BLYP predicts that Pb3SSeTe (Imm2) has a conventional cell volume of 398.1 Å³ and a number of formula units Z of 2. SCAN predicts that fcc elemental lithium has a conventional cell volume of 82.99 Å³ and a number of atoms in the cell of 4.